First-principles data

Mn2SiS4 (Pnma)
functional: DFT (PBEsol)
largest atomic moment: 4.03 μB
magnetisation: 0.00 T
lead of parallel spins over the best other order: -172 meV per magnetic atom

Li3NpSe4 (P2/c)
functional: DFT (r2SCAN)
energy above hull: 59 meV/atom
cohesive energy: 3.78 eV/atom
density: 5.46 g/cm³
formation energy with spin-orbit coupling: -1.392 eV/atom

a-Ge$_{20}$As$_{50}$Se$_{30}$
functional: r2SCAN+rVV10
remark: a learned potential made the glass; its conductivities tend to be high
Cahill-Pohl minimum thermal conductivity at 300 K: 0.35 W/(m K)
Cahill-Pohl minimum thermal conductivity at high temperature: 0.36 W/(m K)
longitudinal speed of sound: 2.72 km/s
transverse speed of sound: 1.53 km/s

Sc6CoCu (I4/mmm)
functional: DFT (r2SCAN)
electrons per atom (filled shells, Sc 3d): 1.9
band centre from the Fermi level (filled shells, Sc 3d): -1.22 eV
electrons per atom (filled shells, Co 3d): 7.9
band centre from the Fermi level (filled shells, Co 3d): -2.02 eV
electrons per atom (filled shells, Cu 3d): 9.7
band centre from the Fermi level (filled shells, Cu 3d): -3.49 eV

strontium gallium nitride (Sr$_3$Ga$_3$N$_5$) (P$\bar{1}$, #2), wavelength: 470, thickness: 400, diameter: 20, bias: 0.8, gap: HSE06, bands: semilocal
functional: HSE06, with r2SCAN's spin-orbit correction
calculated band gap in the photodiode: 2.56 eV

intermetallic WFe$_4$ (I4/m, #87)
functional: DFT (r2SCAN)
remark: doubtful
elastic constant C33: 401.7 GPa
elastic constant C44: 191.2 GPa
Poisson's ratio (Hill average): 0.316
longitudinal speed of sound in a polycrystal: 6.329 km/s
transverse speed of sound in a polycrystal: 3.284 km/s
elastic Debye temperature: 489.6 K

Y4CO3 (P2/c)
functional: DFT (r2SCAN)
shear modulus: 99.9 GPa
Young's modulus: 245 GPa
Poisson ratio: 0.23
density: 5.95 g/cm³
hydrostatic bulk modulus: 149 GPa
universal anisotropy index: 0.10

AgInSeS (Cc, #9), N incorporated on the S sublattice, at the allowed chemical potentials that minimize its formation energy
functional: r2SCAN+rVV10 with HSE06 band edges
formation energy with Fermi level in mid gap: 3.45 eV

MAX-phase Mo$_2$GaC
functional: hybrid DFT (HSE06)
remark: without LO-TO splitting
highest zone-center phonon frequency: 645 cm⁻¹

Li4SrN2 (I41/amd)
functional: hybrid DFT (HSE06)
electronic permittivity: 5.12
refractive index: 2.26
birefringence: 0.111
reflectance below the gap: 0.150
electronic polarisability: 13.4 Å³ per formula unit

Mg(0001)/hexagonal BN(0001) junction
functional: r2SCAN+rVV10
remark: this method failed a lab check: work of separation
work of separation: 0.245 J/m²

ordered YTe0.25Se0.25S0.5 (P2/m)
functional: DFT (r2SCAN)
interband ε2 (0.5 eV): 75
interband ε2 (0.75 eV): 31
interband ε2 (1 eV): 15
interband ε2 (1.25 eV): 12
interband ε2 (1.5 eV): 13
interband ε2 (2 eV): 10